{"compound": "TiNiCuLi", "space_group": "P4mm, no. 99", "method": "MACE-MPA-0 (machine-learned potential)", "remark": "doubtful: it relaxed to a cell whose proportions differ from the given one's by over 8%", "volume of the conventional unit cell (Z = 1) [Å³]": 56.15}
{"compound": "MoPd2", "space_group": "R-3m, no. 166", "method": "EAM (force field)", "unit cell volume (hexagonal axes, Z = 3) [Å³]": 141.6}
{"compound": "SnGeSe2", "space_group": "Pm, no. 6", "method": "PBEsol", "volume of the unit cell [Å³]": 98.39, "number of formula units Z": 1}
{"compound": "BeCd2Zn2Te5", "space_group": "Imm2, no. 44", "method": "PET-MAD-S 1.6 (machine-learned potential)", "volume of the unit cell [Å³]": 594.9, "number of formula units Z": 2, "volume per atom [Å³]": 29.74}